Calculated properties

- MnRhCoZn (F-43m), (110) surface, 6.1 Å film: PET-OMat-S (machine-learned potential) surface energy 1.76 J/m²
- Rb2Se5 (C2/m, No. 12), (010) face, 12.7 Å film: HSE12 surface ionization energy 4.80 eV
- L21 TaFe2Ga: MS2 energy of formation -0.41 eV per atom
- stannite Cu2BeSnS4, at 600 K: r²SCAN lattice thermal conductivity within one 100 nm grain (a) 1.9 W/(m K), lattice thermal conductivity within one 100 nm grain (b) 1.9 W/(m K), lattice thermal conductivity within one 100 nm grain (c) 1.6 W/(m K)
- Cd2Ge (Fm-3m, No. 225): r²SCAN density of states within about 0.2 eV of the Fermi level 0.212 states/eV per atom, mean Fermi velocity 9.501 10⁵ m/s
- orthorhombic silicon disulfide (Ibam, No. 72): r²SCAN+rVV10 electrons' least distance to the next band, among the states near their edge 0.97 eV, electron mass in the lightest direction 0.72 mₑ, electron mass in the heaviest direction 1.34 mₑ, distance from the electrons' edge to the other spin's 0.00 eV, electrons' distance to the next band at their edge 1.21 eV, holes' least distance to the next band, among the states near their edge 0.81 eV
- HfTiTe4 (P2/m), sheet, 3 layers: optB88-vdW calculated band gap 0.00 eV
- FePtSnO6 (P42nm, No. 102): r²SCAN+U mean Bader charge (Fe) 1.98 e, mean Bader charge (Pt) 1.88 e, mean Bader charge (Sn) 2.59 e, mean Bader charge (O) -1.08 e
- ordered Cd0.75Zn0.25Te (I-42m, No. 121), electron self-trapping: r²SCAN+rVV10 (remark: no self-trapped carrier was found) trapping energy 0.00 eV
- C16H6CoN10 (P21/c, No. 14): r²SCAN+rVV10 layer thickness between outermost nuclei 8.17 Å, layer spacing in the crystal 6.66 Å, shortest contact between layers 2.46 Å
- Cs2ZnH4 (Pnma, No. 62): r²SCAN mean longitudinal polar phonon 46 meV
- La3As2S (Immm, No. 71): r²SCAN+rVV10 interband ε2 (3 eV) 5.6, interband ε2 (5 eV) 7.8
- BaZrO3 (BZO) (I4/mcm, No. 140), interstitial zirconium, in the growth that favours it most: r²SCAN with HSE06 band edges (remark: further charges may be stable) formation energy with Fermi level at valence band top (charge +4) -8.51 eV, formation energy with Fermi level at valence band top (charge +3) -4.96 eV, formation energy with Fermi level at valence band top (charge 0) 7.15 eV, formation energy with Fermi level at valence band top (charge -1) 11.38 eV
- IrGe4 (P3121), (10-11) surface, ending in 4 Ge over Ge: r²SCAN work function 4.75 eV
- ordered Sc0.125Al0.875N (Cm, No. 8): HSE06 (remark: without LO-TO splitting) top optical phonon 773 cm⁻¹
- LaScO3 (111) (Pnma) grown on RbHoSe2 (10-14) (R-3m): r²SCAN+rVV10 work of separation 1.07 J/m², shortest distance across 2.18 Å, interface dipole -1.26 eV
- In4Ga2Se5S (P3m1, No. 156), -2.4% uniaxial strain along [1-100]: rev-vdW-DF2 hole mass (harmonic mean over directions) 0.135 m_e, energy relative to the unstrained cell 3.178 meV/atom, uniaxial stress, positive in tension -1.490 GPa
- Li3NbS2Se2 (Cmm2, No. 35), +0.8% biaxial strain in the (100) plane: SCAN (remark: doubtful) hole mass (harmonic mean over directions) 1.916 m_e
- CsCoO2 (Cmce): r²SCAN+U and HSE06 (remark: has imaginary modes) static permittivity 10.3
- non-crystalline IGZO (Zn:In:Ga = 35:33:32): r²SCAN+rVV10 (remark: a learned potential made the glass) mean Born charge (Ga) 2.90 e, mean Born charge (In) 3.21 e, mean Born charge (O) -2.06 e, mean Born charge (Zn) 2.12 e
- Ga3AlAs2Bi2 (P3m1, No. 156), on the lattice of Ga3AlAs2Sb2: r²SCAN density of states within about 0.2 eV of the Fermi level 0.076 states/eV per atom
- SrMgGe (Pnma): r²SCAN energy of formation -0.63 eV per atom
- La3Al2 (Immm, No. 71), on the lattice of La3In2: PET-OMat-S (machine-learned potential) lowest optical phonon at the zone centre (negative if imaginary) -43.26 cm⁻¹
- BeZn3Se4 (Pm, No. 6): DSH calculated smallest direct gap 3.504 eV